Within r2SCAN, a small electron polaron in KBH₄ (potassium borohydride) (P4₂/nmc) (remark: no self-trapped carrier was found) is found to have an energy gain upon self-trapping of 0.00 eV.
A small electron polaron in ordoñezite (zinc antimonate) was studied in r2SCAN (remark: no self-trapped carrier was found), where its energy gain upon self-trapping equals 0.00 eV.
A self-trapped hole in BaZn(BO3)F (P-6) was studied in r2SCAN, where its energy gain upon self-trapping equals 0.73 eV, its level energy relative to the VBM (E − E_VBM) equals 1.69 eV, its lattice distortion energy equals 0.96 eV and its activation energy for hopping equals 0.29 eV.
Within r2SCAN+rVV10, a small electron polaron in ordered W₀.₅Mo₀.₅Se₂ (P6̄m2) (remark: no self-trapped carrier was found) is found to have an energy gain upon self-trapping of 0.00 eV.
Within r2SCAN+rVV10, a small electron polaron in Cs₂InP₂Rb (Ibam) (remark: no self-trapped carrier was found) is found to have an energy gain upon self-trapping of 0.00 eV.
A self-trapped electron in pyrite-type RuS2 (Pa-3) was studied in r2SCAN (remark: no self-trapped carrier was found), where its energy gain upon self-trapping equals 0.00 eV.
Within r2SCAN, a small electron polaron in HgP₂ (P4₃2₁2) (remark: no self-trapped carrier was found) is found to have an energy gain upon self-trapping of 0.00 eV.
A small electron polaron in CuSe₃ThTl (Cmcm) was studied in r2SCAN+rVV10, where its energy gain upon self-trapping equals 0.03 eV, its trap level below the conduction band edge equals 0.33 eV and its lattice distortion energy equals 0.30 eV.
A small electron polaron in Al₁₄Ca₁₁O₃₂ (C2) was studied in r2SCAN (remark: no self-trapped carrier was found), where its energy gain upon self-trapping equals 0.00 eV.
Within r2SCAN, a self-trapped hole (STH) in CaC₂ (calcium carbide) (I4/mmm) is found to have an energy gain upon self-trapping of 0.01 eV, a level energy relative to the VBM (E − E_VBM) of 1.00 eV and a lattice distortion energy of 0.99 eV.
A small electron polaron in BCuO₂ (I4̄2d) was studied in r2SCAN (remark: no self-trapped carrier was found), where its energy gain upon self-trapping equals 0.00 eV.
A small electron polaron in O₂₀Sn₉Ti (C2/m) was studied in r2SCAN, where its energy gain upon self-trapping equals 0.07 eV, its trap level below the conduction band edge equals 0.79 eV and its lattice distortion energy equals 0.72 eV.
A self-trapped hole (STH) in ordered Sc₀.₂₅Ga₀.₇₅N (Cm) was studied in r2SCAN (remark: no self-trapped carrier was found), where its energy gain upon self-trapping equals 0.00 eV.
A self-trapped hole (STH) in Ba₂N₃V (Cmce) was studied in r2SCAN (remark: no self-trapped carrier was found), where its energy gain upon self-trapping equals 0.00 eV.